First-principles data

At the LDA level, γ-GaSe (space group R3m) shows a unit cell volume (hexagonal axes, 12 atoms) of 281.2 Å³.